## monoclinic HfO2 in P21/c, Al on Hf's site next to Ti on Hf's site
DFT (r2SCAN) results
(1-/0) CTL above the VBM: 0.23 eV
(2-/1-) CTL above the VBM: 3.58 eV
(3-/2-) CTL above the VBM: 4.54 eV

## β-gallia, F_O–Sn_Ga pair
hybrid DFT (HSE06) results
(0/2+) CTL above the VBM: 3.79 eV
(0/2+) CTL below the CBM: 0.39 eV

## Lu(SeO3)F in P21/m, F_i defect
r2SCAN with HSE06 band edges results
(1-/0) CTL above the VBM: 1.30 eV
(1-/0) CTL below the CBM: 4.12 eV

## Ca4Bi2O in I4/mmm, interstitial H
DD-RSH-CAM results
(1-/1+) CTL above the VBM: 0.42 eV
(1-/1+) CTL below the CBM: 1.13 eV

## ordered CaZr0.5Ti0.5SiO5 in P-1, F_O defect, Wyckoff 2i, at 0.39 0.24 0.57 in direct coordinates
hybrid DFT (HSE06) results
remark: further charges may be stable
(0/1+) CTL above the VBM: 4.00 eV
(0/1+) CTL below the CBM: 1.02 eV

## ordered In0.2Al0.8Sb in Imm2, v_Al defect, Wyckoff 4d, x = 0, y = 0.4, z = 1.0
r2SCAN+rVV10 with HSE06 band edges results
remark: further charges may be stable
(1-/1+) CTL above the VBM: 0.57 eV
(1-/1+) CTL below the CBM: 1.03 eV
(2-/1-) CTL above the VBM: 0.65 eV
(2-/1-) CTL below the CBM: 0.96 eV
(3-/2-) CTL above the VBM: 0.69 eV
(3-/2-) CTL below the CBM: 0.91 eV

## KLaS2 in R-3m, interstitial La
hybrid DFT (HSE06) results
(1+/2+) CTL above the VBM: 2.88 eV
(1+/2+) CTL below the CBM: 0.61 eV

## β-NaFeO2-type magnesium silicon nitride, Mg_Si defect
r2SCAN with HSE06 band edges results
(2-/1-) CTL above the VBM: 2.11 eV
(2-/1-) CTL below the CBM: 3.42 eV

## 2H-MoS2 in P63/mmc, Br on S's site
hybrid DFT (HSE06) results
(0/1+) CTL above the VBM: 0.91 eV
(0/1+) CTL below the CBM: 0.54 eV

## ordered Mg0.25Hg0.75Te in P-43m, Te_i defect
hybrid DFT (HSE06) results
(0/2+) CTL above the VBM: 0.33 eV
(0/2+) CTL below the CBM: 0.44 eV

## BiSnSbO6 in P-31c, Nb on Sn's site
DD-RSH-CAM results
(0/1+) CTL above the VBM: 3.15 eV
(1-/0) CTL above the VBM: 4.21 eV

## ordered Mg0.25Zn0.75S in P-43m, v_Zn defect
hybrid DFT (HSE06) results
remark: further charges may be stable
(3+/4+) CTL above the VBM: 0.01 eV
(3+/4+) CTL below the CBM: 3.56 eV
(2+/3+) CTL above the VBM: 0.25 eV
(2+/3+) CTL below the CBM: 3.32 eV
(0/2+) CTL above the VBM: 0.62 eV
(0/2+) CTL below the CBM: 2.95 eV

## niobium(IV) oxide (NbO2) in P21/c, v_O defect, reduced coordinates (0.12, 0.73, 0.4), position 4e
r2SCAN with HSE06 band edges results
remark: further charges may be stable
(0/1+) CTL above the VBM: 0.60 eV
(0/1+) CTL below the CBM: 0.57 eV

## huntite-type holmium aluminium borate, N_O defect, reduced coordinates (0.59, 0, 0.5), position 9e
DD-RSH-CAM results
remark: 4f levels left out
(1-/0) CTL above the VBM: 4.40 eV
(1-/0) CTL below the CBM: 5.34 eV

## vacancy-ordered double perovskite cesium hexaiodotellurate(IV), Ba_Cs defect
r2SCAN+rVV10 with HSE06 band edges results
remark: further charges may be stable
(0/1+) CTL above the VBM: 1.44 eV
(0/1+) CTL below the CBM: 0.33 eV

## CsCdAsSe3 in P21/c, v_Se defect, reduced coordinates (0.21, 0.11, 0.47), position 4e
hybrid DFT (HSE06) results
remark: further charges may be stable
(1+/2+) CTL above the VBM: 0.76 eV
(1+/2+) CTL below the CBM: 2.07 eV
(0/1+) CTL above the VBM: 1.03 eV
(0/1+) CTL below the CBM: 1.80 eV